SevenNet-0 (machine-learned potential) run on AgCuLiTe2 in C2/m (remark: doubtful: it relaxed to a cell whose proportions differ from the given one's by over 8%) finished: volume of the unit cell = 264.5 Å³, number of atoms in the cell = 10, volume per atom = 26.45 Å³
HSE06 hybrid DFT run on Al2MgO4 in R3m finished: volume of the unit cell (hexagonal axes) = 393.1 Å³, number of formula units Z = 6